Crystal	Symmetry	System	Functional	Remark	Result	measured
β-NaBH4	P42/nmc	-	r2SCAN	-	field gradient Vzz (Na) -0.41 ×10²¹ V/m²; field gradient's asymmetry (Na) 0.00; quadrupole coupling size (Na) 1.03 MHz; highest NQR line (Na) 0.514 MHz; field gradient Vzz (B) 0.006 ×10²¹ V/m²; field gradient's asymmetry (B) 0.00	-
Mn2RuSi	F-43m	-	r2SCAN	-	mean linear thermal expansion at 300 K 13.6 ppm/K; mean linear thermal expansion from 300 to 1000 K 14.4 ppm/K; fully quasi harmonic thermal expansion at 300 K 14.4 ppm/K; mean Gruneisen parameter at 300 K 1.96; thermal pressure at 300 K 5.9 MPa/K; zero point swelling 0.63 % of volume	-
Mn2RuC6N6	P-31m	-	PBEsol+DMFT	not the ground state	largest lasting moment of a d shell in the paramagnet 4.771 μB; largest instantaneous moment of a d shell 4.796 μB	-
GeSiO4	I-4	-	r2SCAN	signs depend on the cell's orientation	piezoelectric stress coefficient (e14) 0.07 C/m²; piezoelectric stress coefficient (e15) -0.01 C/m²; piezoelectric stress coefficient (e31) -0.12 C/m²; piezoelectric stress coefficient (e36) 0.31 C/m²	-
Mg5ZnO6	C2/m	cobalt replacing magnesium, 2a (0, 0, 0)	r2SCAN with HSE06 band edges	further charges may be stable	unpaired electrons (charge +2) 1; unpaired electrons (charge +1) 0.00; unpaired electrons (charge 0) 3; unpaired electrons (charge -1) 2	-
ErAsSe	Pnma	-	r2SCAN	-	mean Bader basin volume (Er) 15.0 Å³; mean Bader basin volume (As) 22.8 Å³; mean Bader basin volume (Se) 27.4 Å³	-
Rb2Cu2Si8O19	P21/m	-	r2SCAN+U	-	mean spins with what they induce (Cu) 1 μB	-
GaS	R-3m	-	r2SCAN+rVV10 shifted to the HSE06 gap	-	refractive index at long wavelengths 2.48; electronic permittivity 6.14; refractive index at 589 nm 2.62; birefringence at long wavelengths 0.027; birefringence at 589 nm 0.017; onset of direct absorption at 1 per μm 2.78 eV	GaS (P63/mmc): refractive index = 2.715 (at 633 nm); GaS (hexagonal, P63/mmc): electronic permittivity = 5.3 (along c)
Mg2SnS4	Pnma	tin-on-sulfur antisite defect, 8d site (0.17, 0.5, 0.24)	r2SCAN with HSE06 band edges	-	transition level above valence band (+3/+2) 0.76 eV; transition level below conduction band (+3/+2) 2.48 eV	-
Sc8IrAu2	C2/m	-	r2SCAN	-	magnetisation 0.047 T; spin polarisation at Fermi level 66 %	-
Ba2AgSb	Fm-3m	Ba vacancy, in the growth that favours it most	r2SCAN+rVV10 with HSE06 band edges	further charges may be stable	formation energy with Fermi level in mid gap 1.60 eV	-
Sr2BiIrO6	R-3	-	r2SCAN	-	mean Bader charge (Sr) 1.63 e; mean Bader charge (Bi) 1.97 e; mean Bader charge (Ir) 2.00 e; mean Bader charge (O) -1.20 e	-
Sm3Rh2	R-3	-	r2SCAN	-	resistivity rise at 300 K 0.34 % per K; resistivity at 77 K 38 μΩ cm; resistivity of 8nm wire along best of three axes at 300 K 210 μΩ cm; current weighted mean free path at 300 K 2.3 nm; Drude lifetime at 300 K 7.6 fs; electronic thermal conductivity by Wiedemann Franz at 300 K 4.3 W/(m K)	-
willemite (Zn2SiO4)	-	-	GW (G₀W₀@r2SCAN)	-	calculated least direct gap 5.94 eV; quasiparticle weight at valence top 0.79; quasiparticle weight at conduction bottom 0.86; calculated band gap with spin-orbit coupling 5.94 eV; calculated least direct gap with spin-orbit coupling 5.94 eV	band gap = 5.4 eV (willemite)
Ta3W4	I4/mmm	-	r2SCAN	-	reflectance (450 nm) 51 %; reflectance (550 nm) 54 %; reflectance (633 nm) 56 %; reflectance (650 nm) 57 %	-
Ccce AuSn4(010) on P63mc CdS(10-10)	-	-	r2SCAN+rVV10	-	shortest distance across 2.62 Å; interface dipole -0.54 eV	-
PdAuSb2	P-3m1	-	r2SCAN	-	formation energy -0.23 eV per atom	-
V3Mo	Immm	(100) face, 9.0 Å thin film	SOGGA	-	density of states within about 0.2 eV of the Fermi level 1.476 states/eV per atom	-
CuGa2 on c-BN(110)	-	-	r2SCAN with HSE06 band edges	this method failed its lab check	electron barrier 2.34 eV; hole barrier 3.44 eV	-
KYIn2I6	R3	-	SevenNet-l3i5 (machine-learned potential)	-	volume 51.8 Å³ per atom	-
Sr2Zn(OH)6	P21/c	hole-type charge carriers	HSE06 + spin-orbit coupling	-	Seebeck coefficient at 600 K (doping 1e+18 per cm³) 759 μV/K; Seebeck coefficient at 600 K (doping 1e+19 per cm³) 560 μV/K; Seebeck coefficient at 600 K (doping 1e+20 per cm³) 362 μV/K; Seebeck coefficient at 600 K (doping 1e+21 per cm³) 165 μV/K	-
tetragonal HgCdTe2(001) [zincblende (100)] deposited on orthorhombic RuAs2(101)	-	-	r2SCAN+rVV10	-	work of separation 0.90 J/m²; shortest distance across 2.64 Å; interface dipole -0.35 eV	-
Ca3BN3	P63/m	-	r2SCAN	-	mean on site force constant (Ca) 141 N/m; mean on site force constant (B) 346 N/m; mean on site force constant (N) 229 N/m	-
Ga2SbAs	I-42d	(110) surface, ending in Ga over SbAs	r2SCAN+rVV10	-	surface energy 0.76 J/m²	-